Computed values

Ba3IrMn2O9 [R3m] | PBEsol | cell volume (hexagonal axes, Z = 3) 585.4 Å³
rock-salt CdTe [Fm-3m] | MACE-MPA-0 (machine-learned potential) | conventional cell volume 231.9 Å³ | number of atoms in the cell 8
Y2SnN [P63/mmc] | PBEsol | unit-cell volume (8 atoms) 161.5 Å³
BeCd3Te3Se [R3m] | PBEsol | unit cell volume (hexagonal axes) 700.3 Å³ | number of formula units Z 3
Ti3GaN2 [P63/mmc] | r²SCAN | cell volume (Z = 2) 141.0 Å³ | volume per atom 11.75 Å³
Zn2GeSiN4 [I-42m] | PET-OMat-S (machine-learned potential) | cell volume V 176.8 Å³ | number of atoms in the cell 16
Th4N2As2SO [C222] | PBEsol | volume of the unit cell (20 atoms) 412.5 Å³ | volume per atom 20.62 Å³
PrPdSb [P63/mmc] | PBEsol | conventional cell volume (Z = 2) 143.6 Å³ | volume per atom 23.94 Å³
TmAG (Tm3Al5O12) | r²SCAN | volume of the unit cell (Z = 8) 1683 Å³
Cs2SbCl6 [C2/m] | r²SCAN | cell volume (36 atoms) 1155 Å³
RbMgAsCl6 [P312] | LDA | unit cell volume 247.6 Å³ | number of atoms in the cell 9 | volume per atom 27.51 Å³
Mo3ReS7Te [Cm] | PBE+D3(BJ) | unit cell volume (Z = 2) 430.7 Å³
InGa2N2As [Imm2] | r²SCAN | unit-cell volume 191.6 Å³ | number of formula units Z 2
MgZn2BeTe4 [Pc] | r²SCAN | unit cell volume 451.5 Å³ | number of formula units Z 2
LaLuSe3 [Pnma] | PBEsol | cell volume 528.8 Å³ | number of atoms in the cell 20 | volume per atom 26.44 Å³
PtInTe [F-43m] | PBEsol | unit-cell volume 278.5 Å³ | number of atoms in the cell 12